First-principles data

Q: What does r2SCAN+rVV10 give for a two-dimensional crystal of monoclinic ordered Sn0.5Ge0.5In2Te4 in C2/m, No. 12 (2-layer slab)?
A: The energy of cleavage is 0.17 J m⁻².

Q: What does DFT (r2SCAN) give for orthorhombic W3TiC4 in Amm2, No. 38?
A: The enthalpy of formation is -0.21 eV atom⁻¹.

Task: estimate the DFT (r2SCAN) result for hexagonal PrCuIn in P-62m, No. 189.
Answer: SC gap with 4f magnetism ignored 0.046 meV, λ_L (no 4f moments) 82 nm, coherence length ξ neglecting 4f moments 1100 nm, electronic specific heat coefficient γ including electron-phonon enhancement 6.3 mJ/(K² mol of formula units), Fermi-level density of states g(E_F) summed over spin 0.62 per eV per atom and ħω_p 2.9 eV

Q: What does r2SCAN+rVV10 give for amorphous silicon lanthanum zirconium oxynitride (Si0.5La0.31Zr0.19O0.942N0.602) (remark: a learned potential made the glass)?
A: The mass density is 4.633 g/cm³, the Young's modulus is 101.620 GPa, the mean coordination of the cations is 5.295, the mean bond distance is 2.138 Å and the ΔE_form is -2.569 eV atom⁻¹.

Q: What does hybrid DFT (HSE06) give for monoclinic USnS4 in C2/m, No. 12?
A: The calculated bandgap is 0.83 eV.

Task: estimate the DFT (r2SCAN) result for hexagonal CsHfW2Si6N12 in P-62m, No. 189.
Answer: B_0 109 GPa

Q: What does r2SCAN+SOC give for SrCuSn in P63/mmc?
A: The DOS near E_F (about ±0.2 eV) is 0.812 states/eV per atom.

Q: What does r2SCAN with spin–orbit coupling give for tetragonal Mn2FeNi in I-4m2, No. 119?
A: The μ_orb of Ni (spins ∥ c) is 0.029 Bohr magnetons and the Ni orbital moment for magnetization along the a axis is 0.034 Bohr magnetons.

Task: estimate the PET-OMat-S (machine-learned potential) result for rhombohedral LaNi4Al3 in R-3m, No. 166.
Answer: elastic constant C44 34.53 GPa, ν (Hill average) 0.327, longitudinal sound velocity v_l (polycrystalline) 5.125 km s⁻¹, v_t (polycrystal) 2.600 km s⁻¹ and θ_D^el 350.0 K

Q: What does DFT (r2SCAN) give for hexagonal Sc3NiCu2Al3 in P-62m, No. 189?
A: The spectral extent of optical hyperbolicity is 0.00 eV and the average interband ε₂ between 800 and 2500 nm is 34.

Task: estimate the DFT (PBEsol) result for orthorhombic In4GeS3 in Pmmn, No. 59 (remark: without LO-TO splitting).
Answer: highest-frequency Γ mode without LO–TO splitting 257 cm^-1

Task: estimate the r2SCAN+rVV10 result for triclinic RbCu2HfCl8 in P-1, No. 2.
Answer: nearest-neighbour Cu–Cl distance 2.21 Å, nearest-neighbour Hf–Cl distance 2.41 Å and nearest-neighbour Rb–Cl distance 3.25 Å

Q: What does PBE+D3 give for orthorhombic KAg11V4O16 in Pbca, No. 61?
A: The V/N is 14.3 A^3/atom.

Task: estimate the r2SCAN+rVV10 result for triclinic ZnIn2Te3S in P1, No. 1 (temp. 600 K).
Answer: a-axis lattice thermal conductivity 1.9 W/(m·K), phonon thermal conductivity along b 2.0 W/(m·K) and phonon thermal conductivity parallel to c 2.0 W/(m·K)

Task: estimate the r2SCAN+rVV10 result for NbSe2(0001) [P63/mmc] on HfRu(111) [Pm-3m].
Answer: interfacial work of separation 2.55 J m⁻², minimum distance across the interface d_min 2.42 Å and contact potential difference Φ(film) − Φ(substrate) 1.57 eV

Q: What does DFT (r2SCAN) give for rhombohedral BiMgO3 in R3, No. 146 (temp. 300 K)?
A: The frequency at 50% cumulative lattice thermal conductivity for 100 nm grains is 54 cm^-1 and the frequency at 90% cumulative lattice thermal conductivity for 100 nm grains is 225 cm^-1.

Task: estimate the r2SCAN+U+rVV10 result for Cs4FeO3 in P-1.
Answer: B_0 30 GPa

Task: estimate the hybrid DFT (HSE06) result for HgMg3Te4 in Amm2.
Answer: ρ 4.766 g/cm³, mean NN distance 2.803 Å, lattice constant a 4.603 Å, b lattice parameter 9.176 Å, c-axis lattice parameter 12.93 Å and mean distance d_avg of the 4 nearest atoms from the Mg site 2.799 Å

Task: estimate the DFT (r2SCAN) result for orthorhombic MoRu3RhAl3 in Amm2, No. 38.
Answer: DOS near E_F (about ±0.2 eV) 0.197 states/eV per atom

Task: estimate the DFT (PBEsol) result for the (10-10) facet of hexagonal TcMn6Os in P-6m2, No. 187 (nonmagnetic calculation).
Answer: surface energy per unit area 3.30 J m⁻²

Task: estimate the DFT (r2SCAN) result for SrGe2 in R-3m.
Answer: worst-axis ρ_0λ 109 ×10⁻¹⁶ Ω m²

Q: What does DFT (r2SCAN) give for cubic FeTe2 in Pa-3, No. 205?
A: The fractional change in magnetic moment per fractional change in volume is 0.77 and the K is 34.9 GPa.

Q: What does r2SCAN+rVV10 give for Bi-II?
A: The reflectance at 450 nm is 75 %, the reflectance at 550 nm is 79 %, the reflectance at 633 nm is 79 % and the reflectance at 650 nm is 78 %.

Q: What does r2SCAN with HSE06 band edges give for a CaGe/ZnSe(001) stack (remark: this method failed its lab check)?
A: The electron barrier height is 0.35 eV and the hole barrier height is 1.94 eV.

Task: estimate the r2SCAN+rVV10 shifted to the HSE06 gap result for UBr4F in I4/m.
Answer: long-wavelength index of refraction 1.98, high-frequency dielectric constant ε_∞ 3.92, refractive index at a wavelength of 589 nm 2.09, birefringence in the long-wavelength limit 0.428, Δn at 589 nm 0.535 and reciprocal dispersive power 10

Task: estimate the PBEsol+DMFT at 600 K, paramagnetic result for tetragonal MnTh2N4 in I4/mmm, No. 139 (double counting: following, bands: pbesol, kelvin: 600).
Answer: DMFT spectral gap in the paramagnetic state 0.0 eV, largest PM-state long-lived site magnetic moment along one axis calculated with DMFT 2.59 Bohr magnetons and largest DMFT instantaneous local moment m_inst along the spin quantisation axis 2.92 Bohr magnetons

Task: estimate the r2SCAN+rVV10 with HSE06 band edges result for Au(111) on LaAlO3(11−20) (rhombohedral perovskite structure).
Answer: electron barrier height 2.12 eV

Task: estimate the DFT (r2SCAN) result for tetragonal ordered Ba0.75Sr0.25F2 in I4/mmm, No. 139.
Answer: V/N 18.9 A^3/atom

Q: What does r2SCAN+U give for triclinic NiV9O15 in P-1, No. 2?
A: The J_s is 0.69 T and the spin polarization of the density of states at the Fermi level is 100 %.

Q: What does r2SCAN with HSE06 band edges give for a magnesium-on-vanadium antisite defect (Mg_V) in brannerite-type MgV2O6?
A: The E_ZPL (hole capture, initial charge -1) is 2.51 eV.

Q: What does DFT (r2SCAN) give for the (11-20) facet of hexagonal SrLaIn in P63/mmc, No. 194 (11.2 Å thick film)?
A: The surface energy per unit area is 0.82 J m⁻².

Q: What does r2SCAN with HSE06 band edges give for nitrogen replacing selenium (NSe) in triclinic LiGeSe2 in P-1, No. 2 (2i position, fractional coordinates 0.29, 0.78, 0.4) (remark: further charges may be stable)?
A: The 0–0 transition energy for electron capture starting from charge state 0 is 1.26 eV, the lattice relaxation energy for electron capture by the 0 charge state is 0.91 eV, the average phonon energy for electron capture in charge state 0 is 25 meV, the HR factor S, lower limit (e⁻ capture, charge state 0) is 37.1 and the classical electron capture barrier for charge state 0 is 0.03 eV.